First-principles data

We ran an independent-particle absorption spectrum (r²SCAN, shifted to HSE06's gap) on LaAgCdP2 in P3m1 (gap: HSE06, wavelength: 589, thickness: 500) and found that its calculated energy of the absorption threshold above the fundamental gap is 0.44 eV, its variation of the optical absorption onset with polarisation is 0.19 eV, its α at λ = 589 nm is 18.21 per μm, its photovoltaic efficiency limit for an absorber thickness of 500 nm is 20.5 %, its refractive index n (λ = 589 nm) is 5.19 and its Δn(589 nm) is 0.351.